DFT results

With HSE06 + spin-orbit coupling, we obtain for triclinic Nb3S5 (space group P1) a undoped Seebeck coefficient (300 K) of 20 μV/K, a undoped Seebeck coefficient (600 K) of 50 μV/K and a undoped Seebeck coefficient (900 K) of 70 μV/K.
With r2SCAN + spin-orbit coupling, we obtain for TlSe-type In0.5Ga0.5Se (remark: The undoped crystal's own electrons and holes change the coefficient by 10 μV/K or more up to 10²⁰ per cm³ at 300 K, up to 10²⁰ at 600 K and up to 10²⁰ at 900 K, and the second set's often at heavier doping and lower temperature too. Those values hang on the overlap, and on giving electrons and holes the same relaxation time. r2SCAN can close a real gap. HSE06 gives these bands a gap of 0.10 eV) a undoped Seebeck coefficient (a, 300 K) of 87 μV/K, a undoped Seebeck coefficient (a, 600 K) of 91 μV/K, a undoped Seebeck coefficient (a, 900 K) of 85 μV/K, a undoped Seebeck coefficient (c, 300 K) of -106 μV/K, a undoped Seebeck coefficient (c, 600 K) of -138 μV/K and a undoped Seebeck coefficient (c, 900 K) of -152 μV/K.
With r2SCAN + spin-orbit coupling, we obtain for TiRuIrGa (space group F-43m) (remark: The undoped crystal's own electrons and holes change the coefficient by 10 μV/K or more up to 10¹⁹ per cm³ at 300 K, up to 10²⁰ at 600 K and up to 10²⁰ at 900 K, and the second set's often at heavier doping and lower temperature too. Those values hang on the gap, and on giving electrons and holes the same relaxation time. HSE06 gives these bands a gap of 0.52 eV) a undoped Seebeck coefficient (300 K) of 16 μV/K, a undoped Seebeck coefficient (600 K) of 28 μV/K and a undoped Seebeck coefficient (900 K) of 40 μV/K.
Calculations on monoclinic BaBiAlS4 (space group P21/m) with r2SCAN + spin-orbit coupling yield a undoped Seebeck coefficient (900 K) of 450 μV/K.
Calculations on tetragonal CaAg2SiTe4 (space group I-42m) with r2SCAN + spin-orbit coupling yield a undoped Seebeck coefficient (900 K) of 234 μV/K.
With HSE06 + spin-orbit coupling, we obtain for monoclinic CdSnAsP (space group Cc) a undoped Seebeck coefficient (600 K) of -455 μV/K and a undoped Seebeck coefficient (900 K) of -292 μV/K.
With HSE06 + spin-orbit coupling, we obtain for monoclinic In6Se7 (space group P21/m) a undoped Seebeck coefficient (third, 300 K) of -168 μV/K, a undoped Seebeck coefficient (third, 600 K) of -176 μV/K and a undoped Seebeck coefficient (third, 900 K) of -214 μV/K.
Calculations on TmP5 (space group P21/m) with r2SCAN + spin-orbit coupling (remark: The undoped crystal's own electrons and holes change the coefficient by 10 μV/K or more up to 10¹⁹ per cm³ at 600 K and up to 10²⁰ at 900 K, and the second set's often at heavier doping and lower temperature too. Those values, of which some even have their sign reversed, hang on the gap, and on giving electrons and holes the same relaxation time. r2SCAN usually makes a gap too narrow. In the DFT code and without spin-orbit coupling, HSE06 gives these bands a gap of 0.69 eV) yield a undoped Seebeck coefficient (best conducting, 300 K) of -166 μV/K, a undoped Seebeck coefficient (best conducting, 600 K) of -130 μV/K, a undoped Seebeck coefficient (best conducting, 900 K) of -125 μV/K, a undoped Seebeck coefficient (second, 300 K) of -347 μV/K, a undoped Seebeck coefficient (second, 600 K) of -247 μV/K and a undoped Seebeck coefficient (second, 900 K) of -213 μV/K.
With HSE06 + spin-orbit coupling, we obtain for trigonal Ca3Te2S (space group P-3m1) a undoped Seebeck coefficient (c, 900 K) of -890 μV/K.
With HSE06 + spin-orbit coupling, we obtain for NbIrS4 (space group Pmn21) a undoped Seebeck coefficient (a, 600 K) of -524 μV/K, a undoped Seebeck coefficient (a, 900 K) of -384 μV/K, a undoped Seebeck coefficient (b, 600 K) of 578 μV/K, a undoped Seebeck coefficient (b, 900 K) of 403 μV/K, a undoped Seebeck coefficient (c, 600 K) of 606 μV/K and a undoped Seebeck coefficient (c, 900 K) of 423 μV/K.
Calculations on SnB2S4 (space group Cccm) with r2SCAN + spin-orbit coupling yield a undoped Seebeck coefficient (a, 900 K) of 546 μV/K, a undoped Seebeck coefficient (b, 900 K) of 287 μV/K and a undoped Seebeck coefficient (c, 900 K) of 173 μV/K.
Calculations on monoclinic niobium dioxide (space group P21/c) with r2SCAN + spin-orbit coupling (remark: The undoped crystal's own electrons and holes change the coefficient by 10 μV/K or more up to 10¹⁸ per cm³ at 300 K, up to 10²⁰ at 600 K and up to 10²¹ at 900 K, and the second set's often at heavier doping and lower temperature too. Those values, of which some even have their sign reversed, hang on the gap, and on giving electrons and holes the same relaxation time. r2SCAN usually makes a gap too narrow. HSE06 gives these bands a gap of 0.99 eV) yield a undoped Seebeck coefficient (best conducting, 300 K) of -219 μV/K, a undoped Seebeck coefficient (best conducting, 600 K) of -128 μV/K, a undoped Seebeck coefficient (best conducting, 900 K) of -79 μV/K, a undoped Seebeck coefficient (second, 300 K) of -500 μV/K, a undoped Seebeck coefficient (second, 600 K) of -313 μV/K and a undoped Seebeck coefficient (second, 900 K) of -229 μV/K.
Calculations on hexagonal DyPdSb (space group P63mc) with DFT-HSE06 yield a undoped Seebeck coefficient (a, 300 K) of 0 μV/K, a undoped Seebeck coefficient (a, 600 K) of 11 μV/K, a undoped Seebeck coefficient (a, 900 K) of 20 μV/K, a undoped Seebeck coefficient (c, 300 K) of -65 μV/K, a undoped Seebeck coefficient (c, 600 K) of -71 μV/K and a undoped Seebeck coefficient (c, 900 K) of -70 μV/K.
Calculations on luzonite-type In0.25Ga0.75N with r2SCAN + spin-orbit coupling yield a undoped Seebeck coefficient (900 K) of -525 μV/K.
With r2SCAN + spin-orbit coupling, we obtain for Ta3AlC2 MAX phase (remark: The undoped crystal's own electrons and holes change the coefficient by 10 μV/K or more up to 10²⁰ per cm³ at 300 K, up to 10²¹ at 600 K and up to 10²¹ at 900 K, and the second set's often at heavier doping and lower temperature too. Those values, of which some even have their sign reversed, hang on the overlap, and on giving electrons and holes the same relaxation time. r2SCAN can close a real gap. HSE06 gives these bands no gap) a undoped Seebeck coefficient (300 K) of -14 μV/K, a undoped Seebeck coefficient (600 K) of -15 μV/K and a undoped Seebeck coefficient (900 K) of -14 μV/K.
Calculations on SrRh2Ga2 (space group Fddd) with HSE06 + spin-orbit coupling yield a undoped Seebeck coefficient (c, 300 K) of -103 μV/K, a undoped Seebeck coefficient (c, 600 K) of -128 μV/K and a undoped Seebeck coefficient (c, 900 K) of -109 μV/K.